DFT results

r²SCAN predicts that tin-119 Mössbauer spectra of Co3Sc2Sn in P63/mmc has an isomer shift at Sn nuclei (CaSnO3 or SnO2 standard) of 1.50 mm/s and an electric quadrupole splitting at the tin nucleus of -0.03 mm/s.
r²SCAN predicts that the 119Sn Mössbauer spectrum of TlAgSnF6 in P312 has an isomer shift at Sn nuclei (CaSnO3 or SnO2 standard) of -0.23 mm/s, an electric quadrupole splitting at the tin nucleus of -0.14 mm/s, a V_zz at the Sn nucleus of 1.67 ×10²¹ V/m² and an asymmetry parameter η of the Sn EFG tensor of 0.00.
r²SCAN predicts that tin-119 Mössbauer spectra of Pd7Si2Sn in I4/mmm has an isomer shift at Sn nuclei (CaSnO3 or SnO2 standard) of 1.58 mm/s, an electric quadrupole splitting at the tin nucleus of 0.07 mm/s, a V_zz at the Sn nucleus of -0.86 ×10²¹ V/m² and an asymmetry parameter η of the Sn EFG tensor of 0.00.
r²SCAN predicts that tin-119 Mössbauer spectra of pyrochlore Gd2O7Sn2 has an isomer shift at Sn nuclei (CaSnO3 or SnO2 standard) of 0.12 mm/s, an electric quadrupole splitting at the tin nucleus of -0.70 mm/s, a V_zz at the Sn nucleus of 8.43 ×10²¹ V/m² and an asymmetry parameter η of the Sn EFG tensor of 0.00.
r²SCAN gives the 119Sn Mössbauer spectrum of Zr4SnC2S in P-6m2 an isomer shift at Sn nuclei (CaSnO3 or SnO2 standard) of 2.09 mm/s, an electric quadrupole splitting at the tin nucleus of 2.64 mm/s, a V_zz at the Sn nucleus of -31.9 ×10²¹ V/m² and an asymmetry parameter η of the Sn EFG tensor of 0.00.
r2SCAN+rVV10 gives tin-119 Mössbauer spectra of F4SnSr in P4/nmm an isomer shift at Sn nuclei (CaSnO3 or SnO2 standard) of 3.12 mm/s, an electric quadrupole splitting at the tin nucleus of 2.29 mm/s, a V_zz at the Sn nucleus of -27.7 ×10²¹ V/m² and an asymmetry parameter η of the Sn EFG tensor of 0.00.
r2SCAN+rVV10 predicts that the 119Sn Mössbauer spectrum of Na2BaSnS4 in I-42m has an isomer shift at Sn nuclei (CaSnO3 or SnO2 standard) of 1.25 mm/s, an electric quadrupole splitting at the tin nucleus of -0.14 mm/s, a V_zz at the Sn nucleus of 1.65 ×10²¹ V/m² and an asymmetry parameter η of the Sn EFG tensor of 0.00.
r2SCAN+rVV10 predicts that tin-119 Mössbauer spectra of Fr2P2Sn in Ibam has an isomer shift at Sn nuclei (CaSnO3 or SnO2 standard) of 1.60 mm/s, an electric quadrupole splitting at the tin nucleus of 0.18 mm/s, a V_zz at the Sn nucleus of -2.22 ×10²¹ V/m² and an asymmetry parameter η of the Sn EFG tensor of 0.00.
r²SCAN gives tin-119 Mössbauer spectra of IrMgNiSn in I-4m2 an isomer shift at Sn nuclei (CaSnO3 or SnO2 standard) of 1.23 mm/s, an electric quadrupole splitting at the tin nucleus of 0.10 mm/s, a V_zz at the Sn nucleus of -1.25 ×10²¹ V/m² and an asymmetry parameter η of the Sn EFG tensor of 0.00.
r²SCAN gives tin-119 Mössbauer spectra of AuPdSnY in F-43m an isomer shift at Sn nuclei (CaSnO3 or SnO2 standard) of 1.72 mm/s and an electric quadrupole splitting at the tin nucleus of 0.00 mm/s.
r2SCAN+rVV10 predicts that tin-119 Mössbauer spectra of AuBi2Sn in P4/nmm has an isomer shift at Sn nuclei (CaSnO3 or SnO2 standard) of 2.45 mm/s.
r²SCAN gives tin-119 Mössbauer spectra of CaPd2Sn in P63/mmc an isomer shift at Sn nuclei (CaSnO3 or SnO2 standard) of 1.72 mm/s, an electric quadrupole splitting at the tin nucleus of -1.62 mm/s, a V_zz at the Sn nucleus of 19.5 ×10²¹ V/m² and an asymmetry parameter η of the Sn EFG tensor of 0.00.